Calculated properties

1. β-Al$_{1.25}$In$_{0.25}$Ga$_{0.5}$O$_{3}$/β-Al$_{1.5}$In$_{0.25}$Ga$_{0.25}$O$_{3}$ heterojunction (substrate: β-Al$_{1.5}$Ga$_{0.5}$O$_{3}$($\bar{2}$01)): a dielectric-dependent hybrid+SOC electron barrier from the first layer into the second 0.263 eV, theoretical first layer's gap 6.08 eV, theoretical second layer's gap 6.41 eV
2. FeSi-type RuSi, B substituting for Si (BSi), optimal growth conditions for forming the defect: r²SCAN with HSE06 band edges formation energy with Fermi level in mid gap 1.16 eV
3. Pt8Al (space group I4/mmm), (100) surface, 12.4 Å film: PET-OMat-S (machine-learned potential) surface energy 1.94 J/m²
4. Ge$_{2}$Ni$_{3}$Ru$_{3}$Si (space group P$\bar{6}$2m): DFT (LDA) (remark: doubtful: it includes the strain energy of another functional's geometry) formation energy -0.36 eV per atom
5. normal spinel Mg$_{2}$O$_{4}$Sn: hybrid DFT (HSE06) theoretical band gap 3.83 eV
6. FrCrV2O7 (space group P2/c, No. 13): r²SCAN+U hole mass (along c) 8.1 m_e, hole mass (along b) 9.3 m_e
7. C$_{2}$INO (space group P$\bar{1}$), fixed C$_{2}$BrNO cell: HSE06+D3 theoretical band gap 3.20 eV
8. MgPtZn (space group Cmcm): DFT (r2SCAN) nearest neighbours (Pt–Zn) 2.57 Å, nearest neighbours (Mg–Pt) 2.75 Å